Formula; Space group; System; Theory; Surface energy γ [J/m2]
InSn2Sb; I-42d; (114) surface; r²SCAN+rVV10; 0.63